DFT results

formula & space group & case & functional & percentage of magnetic-ion-derived states at the poorer edge of the DMFT gap Eg, reported as 0 if Eg is zero or set by a wide band [%] & electronic heat capacity coefficient by DMFT [mJ/(mol K²)] & measured \\
\hline
Ru₂YCaO₆ & Imm2 & double counting: following, kelvin: 600 & PBEsol+DMFT at 600 K & 0.0 & 67 & - \\
LuTi2Se4 & C2/m & double counting: fixed, kelvin: 600 & PBEsol+DMFT at 600 K with a fixed double counting & 0.0 & 25.9 & - \\
ScTi6Cl16 & P-3m1 & double counting: following, kelvin: 600 & PBEsol+DMFT at 600 K & 0.0 & 129 & - \\
Ir₂VTi₅ & P4̄m2 & double counting: fixed, kelvin: 600 & PBEsol+DMFT at 600 K with a fixed double counting & 0.0 & 29.6 & - \\
Co₂NaO₄ & C2/m & double counting: following, kelvin: 600 & PBEsol+DMFT at 600 K & 0.0 & 21.0 & Co2NaO4 (P63/mmc): Sommerfeld coefficient = 49.98 mJ/(mol K²) (approximate value) \\
Ti₃SbN & Pm3̄m & double counting: fixed, kelvin: 600 & PBEsol+DMFT at 600 K with a fixed double counting & 0.0 & 57.5 & - \\
NaCo4O8 & I4/m & double counting: following, kelvin: 600 & PBEsol+DMFT at 600 K & 0.0 & 98 & - \\
Ti5Ga3 & I4/mcm & double counting: fixed, kelvin: 600 & PBEsol+DMFT at 600 K with a fixed double counting & 0.0 & 36.8 & - \\
A-site-ordered perovskite V₄Cu₃LaO₁₂ & - & double counting: following, kelvin: 600 & PBEsol+DMFT at 600 K & 0.0 & 26 & - \\
CoBaO₃ & P6₃/mmc & double counting: following, kelvin: 600 & PBEsol+DMFT at 600 K & 0.0 & 48.5 & - \\
Ti₃ScO₆ & R3 & double counting: following, kelvin: 600 & PBEsol+DMFT at 600 K & 0.0 & 21 & - \\
LuFeI & P-3m1 & double counting: following, kelvin: 600 & PBEsol+DMFT at 600 K & 0.0 & 12.3 & - \\
KNaTi2O4 & R-3m & double counting: following, kelvin: 600 & PBEsol+DMFT at 600 K & 0.0 & 24.0 & - \\
Ti3PbH3 & Pm-3n & - & PBEsol+DMFT at 600 K with a fixed double counting & 0.0 & 14.0 & - \\
Ta₃NiS₆ & P6₃22 & double counting: fixed, kelvin: 600 & PBEsol+DMFT at 600 K with a fixed double counting & 0.0 & 34 & - \\
TcPbO₄ & I4₁/a & double counting: following, kelvin: 600 & PBEsol+DMFT at 600 K & 0.0 & 17.4 & - \\
Ti₂MgO₄ & R3m & double counting: following, kelvin: 600 & PBEsol+DMFT at 600 K & 0.0 & 22.4 & - \\
Ti₃NiS₆ & R3̄ & - & PBEsol+DMFT at 600 K with a fixed double counting & 0.0 & 14 & Ni0.3333TiS2 (alloy): Sommerfeld coefficient = 10 mJ/(mol K²) \\
CoLaI & P3̄m1 & double counting: following, kelvin: 600 & PBEsol+DMFT at 600 K & 0.0 & 14.1 & - \\
GaNiV₆ & Pm3̄ & double counting: fixed, kelvin: 600 & PBEsol+DMFT at 600 K with a fixed double counting & 0.0 & 59.2 & - \\
orthorhombic NbCaO₃ & - & - & PBEsol+DMFT at 600 K & 0.0 & 7.5 & - \\
TlTi₃H₃ & Pm3̄n & double counting: fixed, kelvin: 600 & PBEsol+DMFT at 600 K with a fixed double counting & 0.0 & 19.6 & - \\
VZrSe₄ & P2/m & double counting: fixed, kelvin: 600 & PBEsol+DMFT at 600 K with a fixed double counting & 0.0 & 27.6 & - \\
Nb₃NiS₆ & P6₃22 & double counting: fixed, kelvin: 600 & PBEsol+DMFT at 600 K with a fixed double counting & 0.0 & 42 & - \\